Computed values

At the G0W0 from r²SCAN level, LuAlF6 (space group R-3) shows a calculated minimum direct gap minus fundamental gap from G0W0, excluding exciton binding of 0.07 eV.

According to G0W0 from r²SCAN, KNb(BO₃)₂ (space group R3̄) has a calculated minimum direct gap minus fundamental gap from G0W0, excluding exciton binding of 0.00 eV.

According to G0W0 from r²SCAN, monazite-type anhydrous calcium sulfate (space group P2₁/c) has a calculated minimum direct gap minus fundamental gap from G0W0, excluding exciton binding of 0.11 eV.

According to G0W0 from r²SCAN, CdI2-type magnesium dibromide has a calculated minimum direct gap minus fundamental gap from G0W0, excluding exciton binding of 0.00 eV.

At the G0W0 from r²SCAN level, HeAlF3 (space group Pm-3m) shows a calculated minimum direct gap minus fundamental gap from G0W0, excluding exciton binding of 0.88 eV.

At the G0W0 from r²SCAN level, β-SeO2 (space group Pmc21) shows a calculated minimum direct gap minus fundamental gap from G0W0, excluding exciton binding of 0.25 eV.

According to G0W0 from r²SCAN, rhombohedral perovskite cesium trichlorogermanate has a calculated minimum direct gap minus fundamental gap from G0W0, excluding exciton binding of 0.00 eV.

According to G0W0 from r²SCAN, defect chalcopyrite CdGa2Se4 (space group I-4) has a calculated minimum direct gap minus fundamental gap from G0W0, excluding exciton binding of 0.00 eV.

According to G0W0 from r²SCAN, LiLa2VO6 (space group R-3) has a calculated minimum direct gap minus fundamental gap from G0W0, excluding exciton binding of 0.19 eV.

At the G0W0 from r²SCAN level, palmierite-type Ba₃Nb₂O₈ shows a calculated minimum direct gap minus fundamental gap from G0W0, excluding exciton binding of 0.09 eV.

At the G0W0 from r²SCAN level, Cs₂Nb₃TcO₁₂ (space group R3m) shows a calculated minimum direct gap minus fundamental gap from G0W0, excluding exciton binding of 0.00 eV.

According to G0W0 from r²SCAN, barite-type rubidium perchlorate has a calculated minimum direct gap minus fundamental gap from G0W0, excluding exciton binding of 0.01 eV.